Simulation summary

We ran SevenNet-0 (machine-learned potential) on tetragonal Mo4Ru3Co [I4/mmm] and found that its lowest Γ-point phonon frequency excluding acoustic modes (imaginary reported as negative) is 14.63 1/cm.